Simulation summary

Ta3Rh5 in Cmmm by r²SCAN -> cell volume per atom 15.2 Å³ per atom
PtTe₅ in P2/m by SOGGA -> cell volume per atom 27.5 Å³ per atom